DFT results

monoclinic Ba2ClCsS4Sn [P21/c] by vdW-DF-cx -> volume of the conventional unit cell 1088 Å³, number of formula units Z 4
tetragonal CdK2O4Zr [I-4] by r2SCAN -> unit cell volume (Z = 2) 297.4 Å³
monoclinic CN3Ti4 [P2/m] by MACE-MPA-0 (machine-learned potential) -> unit cell volume 76.66 Å³, number of formula units Z 1, volume per atom 9.582 Å³
orthorhombic Br6MoRb2Tl [Pmmn] by r2SCAN+U+rVV10 -> cell volume (Z = 2) 744.6 Å³
MnIrCoGe [F-43m] by PBEsol -> conventional cell volume 203.4 Å³, number of atoms in the cell 16, volume per atom 12.71 Å³
tetragonal Ga2LaNi2 [I4/mmm] by HSE06 -> volume of the conventional unit cell (10 atoms) 177.8 Å³, volume per atom 17.78 Å³
tetragonal CuKO [I4/mmm] by r2SCAN+rVV10 -> unit cell volume 458.9 Å³, number of atoms in the cell 24
tetragonal AgCsTe [P4/nmm] by r2SCAN -> unit cell volume (Z = 2) 215.9 Å³